DFT results

According to r²SCAN+U, Sr3Ca5Mn3Fe5O24 (P1) has a μ_0M_s of 0.78 T and a spin polarisation P(E_F) of 100 %.
According to r²SCAN + spin-orbit coupling, CB electrons in zinc gallium sulfide (P-42m, no. 111) has a S (600 K, doping 1e+18 cm⁻³) of -410 μV/K, a S (600 K, doping 1e+19 cm⁻³) of -222 μV/K and a S (600 K, doping 1e+20 cm⁻³) of -108 μV/K.